First-principles data

Within r²SCAN, a crystalline TaWC2 gate on a-HfO2, with 7 interfacial O atoms per nm² (remark: a learned potential made the glass; this method failed its lab check) is found to have a Φm,eff of 4.423 eV.